First-principles data

* triclinic gallium aluminum nitride (Ga3Al5N8) (P1, No. 1), P1 order with 50% unlike pairs: PBEsol ΔE relative to the Pm ordered structure (50% unlike pairs) -2.283 meV atom⁻¹
* cubic barium rhodium tantalum oxide (Ba2RhTaO6) (Fm-3m, No. 225): r2SCAN rigidity modulus 103 GPa, Young's modulus E 259 GPa, Poisson's ratio σ 0.26, ρ 8.18 g/cm³, incompressibility K 178 GPa, universal anisotropic index 0.14
* tetragonal copper zinc fluoride (CuZnF4) (I-4, No. 82): r2SCAN Nv at 300 K 8e+20 cm^-3, spacing between the uppermost valence band and the next one of like spin 0.63 eV, energy separation between the spin-up and spin-down valence-band maxima 0.27 eV
* monoclinic KMgCl3·6H2O (C2/c, No. 15): HSE06 calculated band gap Eg 6.76 eV